NaMg2AlF8 (space group Cmmm) was studied in r2SCAN, where its electron effective mass m* equals 0.55 m₀.

Within r²SCAN+rVV10, Ga2SbSe4 (space group P4/nnc) is found to have an electron effective mass m* of 0.60 m₀.

Within r²SCAN+rVV10, RbTaS3 (space group P2_1/m) is found to have an electron effective mass m* of 0.54 m₀.

KRaSiO3(OH) (space group P2_1) was studied in r2SCAN, where its electron effective mass m* equals 0.43 m₀.

C7H5FO3 (space group P21/c) was studied in r²SCAN+rVV10, where its electron effective mass m* equals 3.20 m₀.

Within r2SCAN, Mg2HfTiN4 (space group P2/m) is found to have an electron effective mass m* of 0.49 m₀.

Within PBEsol, wolframite-type gallium orthotantalate (under biaxial strain of +2% in the (001) plane) is found to have an electron effective mass m* of 0.90 m₀.

Within r2SCAN, K2Cu(SeO3)2 (space group C2/m) is found to have an electron effective mass m* of 9.80 m₀.

C6H15AgF6N3P (space group P-1) was studied in r²SCAN+rVV10, where its electron effective mass m* equals 1.70 m₀.

CdI2-type nickel(IV) oxide (+0.8% axial strain in the [1-100] direction) was studied in HSE06+D3 (remark: doubtful), where its electron effective mass m* equals 0.85 m₀.

LiUCl6 (space group C2) was studied in r²SCAN+rVV10, where its electron effective mass m* equals 6.90 m₀.

K2SrV3F12 (space group C2/m) was studied in r²SCAN+U, where its electron effective mass m* equals 14.00 m₀.